{"formula": "CoPdNi2", "sg": "P4/mmm", "xc": "DFT (r2SCAN)", "volume of the unit cell (Z = 1) [Å³]": 47.04}
{"formula": "Ir2V", "sg": "Cmcm", "xc": "SevenNet-0 (machine-learned potential)", "unit cell volume [Å³]": 168.9, "number of formula units Z": 4}
{"formula": "Ir2Si", "sg": "P-62m", "xc": "hybrid DFT (HSE06)", "unit cell volume [Å³]": 123.6, "number of atoms in the cell": 9}
{"formula": "InGa2P2As", "sg": "Imm2", "xc": "PET-MAD-S 1.6 (machine-learned potential)", "unit-cell volume [Å³]": 273.7, "number of formula units Z": 2}
{"formula": "Ta2AgTlO6", "sg": "Imm2", "xc": "DFT (r2SCAN)", "conventional cell volume (40 atoms) [Å³]": 587.2}
{"formula": "SnCd2SiAs4", "sg": "Aem2", "xc": "DFT (PBEsol)", "unit cell volume [Å³]": 829.9, "number of formula units Z": 4}
{"formula": "fcc platinum", "xc": "DFT (PBEsol)", "unit-cell volume (4 atoms) [Å³]": 60.06}
{"formula": "WSr2O5", "sg": "P2_1/c", "xc": "hybrid DFT (HSE06)", "unit cell volume (32 atoms) [Å³]": 569.6}
{"formula": "yttrium disilicide (YSi2)", "sg": "C2/m", "xc": "DFT (r2SCAN)", "cell volume V (12 atoms) [Å³]": 264.2}
{"formula": "Ga2CuAgTeS3", "sg": "Cm", "xc": "PET-MAD-S 1.6+D3(BJ) (machine-learned potential)", "conventional cell volume (Z = 2) [Å³]": 343.9}
{"formula": "Zr2S", "sg": "P6_3/mmc", "xc": "mBEEF", "volume of the unit cell (Z = 2) [Å³]": 121.6}
{"formula": "Pd2ScLi", "sg": "P4/mmm", "xc": "DFT-LDA", "unit cell volume (4 atoms) [Å³]": 58.17, "volume per atom [Å³]": 14.54}
{"formula": "Rh3Ni2Th", "sg": "P6/mmm", "xc": "DFT (r2SCAN)", "cell volume V [Å³]": 94.44, "number of atoms in the cell": 6}
{"formula": "8H-zinc(II) sulfide", "sg": "P6_3mc", "xc": "hybrid DFT (HSE06)", "unit-cell volume (16 atoms) [Å³]": 319.5, "volume per atom [Å³]": 19.97}
{"formula": "PbAgSeF", "sg": "P4/nmm", "xc": "hybrid DFT (HSE06)", "unit cell volume (8 atoms) [Å³]": 163.3}
{"formula": "Cd3PbS4", "sg": "Pm", "xc": "TM", "remark": "doubtful: it relaxed to a cell whose proportions differ from the given one's by over 8%", "unit cell volume (Z = 1) [Å³]": 207.5, "volume per atom [Å³]": 25.94}